DFT results

Compound	Space group	Functional	Remark	Result
LuMg2TaO6	R3	DFT (r2SCAN)	the crystal is unstable	energy released on reacting with solid Si 1.14 eV per Si atom
MgTa<sub>2</sub>O<sub>6</sub>	P4<sub>2</sub>/mnm	DFT (r2SCAN)	-	energy released on reacting with solid Si 0.78 eV per Si atom; weight gain in the first step of silicon uptake 21.6 %
Sr2Ta2O7	Cmcm	DFT (r2SCAN)	-	energy released on reacting with solid Si 0.78 eV per Si atom; weight gain in the first step of silicon uptake 10.7 %